According to r²SCAN, Cd2OTe [I-42d, tetragonal] (remark: may be too low, without LO-TO splitting) has a maximum phonon frequency of 424 cm-1. According to PBEsol+D3(BJ), RbCuF6 [R-3, rhombohedral] has a ΔE_f of -1.45 eV atom⁻¹. At the r²SCAN level, K2Ti2O5 [C2/m, monoclinic] shows a hull distance of 0.0 meV/atom, an atomisation energy per atom of 5.72 eV atom⁻¹ and a theoretical density of 3.01 g/cm3. At the r²SCAN level, Pd4Ag3Zn [I4/mmm] shows an elastic stiffness C11 of 221 GPa, an elastic stiffness C12 of 67.7 GPa, an elastic stiffness C13 of 134 GPa, an elastic stiffness C33 of 154 GPa, an elastic stiffness C44 of 76.8 GPa and an elastic stiffness C66 of 13.3 GPa. According to r²SCAN, a neutral O vacancy in Y7ScO12 [C2/c, monoclinic] (8f site at (0.13, 0.36, 0.03), O-rich conditions) has a ΔE_f of 6.89 eV. At the r²SCAN level, ScPdSn [P-62m, hexagonal] shows a Pd–Sn nearest-neighbor distance of 2.73 Å and a Sc–Pd nearest-neighbor distance of 2.93 Å. According to r²SCAN, Y2Ru3Ga [P63/mmc] has a CIELAB lightness L* of 81, an a* of -1, a b* (CIELAB color) of 3 and a chroma C* of 3. At the r²SCAN level, BaCu2P2S6 [P-1, triclinic] shows a highest polar LO phonon frequency of 589 cm-1. According to r²SCAN, Sr3Ga3Al8 [Immm, orthorhombic] has a V/N of 21.9 Å^3/atom. At the a learned potential level, SiO2-Ta2O5 glass (molar ratio 95.3:4.7) shows a mass per unit volume of 2.630 g/cm3, a number of atoms per unit volume of 64.663 atoms/nm³ and a mean cationic coordination number of 4.088. At the PBEsol level, Mg3CdS4 [P-43m, cubic] shows a lowest optical phonon frequency at Γ (imaginary shown as negative) of 78.53 cm-1, an average lattice thermal conductivity at 300 K of 10.34 W/m·K and a mean κ_lat of the monoisotopic crystal at T = 300 K of 10.63 W/m·K. According to r²SCAN+rVV10, a disordered solid solution of Ti0.133Hg0.867Se [F-43m, cubic] has an E_mix of -9.2 meV/atom, a regular-solution interaction parameter of -0.158 eV per shared site, a net spin moment m_s of 0.11 Bohr magnetons per atom, a theoretical density of 7.49 g/cm3 and a volume expansion relative to Vegard's rule of 0.8 %. At the r²SCAN level, Ca2Pd4GaGe3 [P-4m2, tetragonal] shows a bare intraband plasma frequency ħω_p of 5.17 eV, a smallest eigenvalue of the unscreened plasma frequency tensor of 4.14 eV, an energy of the lowest plasmon mode of 13.08 eV, a plasmonic quality factor −ε_1/ε_2 at 633 nm of 1.2, a solar absorptance α_s (opaque) of 30 % and a VLT (10 nm film) of 40 %. At the r²SCAN level, La2Au3Ga4Ge [P-4m2, tetragonal] shows an ω_p of 4.29 eV, an rms Fermi velocity ⟨v_F²⟩^(1/2) of 6.38 ×10⁵ m/s, a bulk resistivity × electron mean free path of 18.0 ×10⁻¹⁶ Ω m², a smallest principal plasma frequency of 2.91 eV, a max. plasma freq. of 4.84 eV and a product of resistivity and electron mean free path along the most favourable axis of 14.6 ×10⁻¹⁶ Ω m². At the r²SCAN level, Mn2FePt5 [Cmmm, orthorhombic] shows an occupation n_3d per Mn atom of 5.5, a band center ε_3d − E_F of occupied Mn states of -3.14 eV, an occupation n_3d per Fe atom of 6.4, a band center ε_3d − E_F of occupied Fe states of -4.07 eV, an occupation n_5d per Pt atom of 9.1 and a band center ε_5d − E_F of occupied Pt states of -3.52 eV. At the r²SCAN level, ZrIrZn11 [C2/m] shows a DOS at E_F with SOC of 0.29 per eV per atom and an atomization energy per atom with SOC of 2.37 eV atom⁻¹. At the r²SCAN level, RaZn2As2 [I4/mmm, tetragonal] shows a Zn–As nearest-neighbor distance of 2.56 Å and a Ra–As nearest-neighbor distance of 3.54 Å. At the r²SCAN+rVV10 level, Fm-3m TmN(100) on P-4m2 HgCdTe2(001) [zincblende (100)] shows a W_sep of 0.70 J/m², a shortest distance across the interface of 2.39 Å and a dipole-induced potential shift at the interface of -1.05 eV. According to r²SCAN+rVV10, Ba2AuTe2F2 [P-4m2, tetragonal] has an average QTAIM atomic volume of Ba of 25.1 Å^3, an average QTAIM atomic volume of Au of 25.8 Å^3, an average QTAIM atomic volume of Te of 38.7 Å^3 and an average QTAIM atomic volume of F of 14.8 Å^3. According to r²SCAN, CoRh5Al4 [P4/mmm, tetragonal] has a saturation magnetisation μ_0M_s of 0.27 T and a spin polarization P at the Fermi energy of -60 %. According to HSE06, TiNbF6 [I4/mmm, tetragonal] has a theoretical band gap E_g of 2.06 eV. At the r²SCAN level, a neutral N vacancy in ScRe3N6 [P6322, hexagonal] (N-rich conditions) shows a ΔE_f of 2.01 eV. According to PET-OMat-S (machine-learned potential), CoAl2 [P-62m] has a V/N of 13.1 Å^3/atom. As measured, ZrO2 (tetragonal, P42/nmc) has a mean surface energy of 0.9 J/m² (powder, nanostructure, surface enthalpy, nanocrystalline, area from XRD crystallite size, oxide melt solution calorimetry). At the r²SCAN level, the (201) surface of ZrO2 [P42/nmc] shows a surface energy per unit area of 1.40 J/m².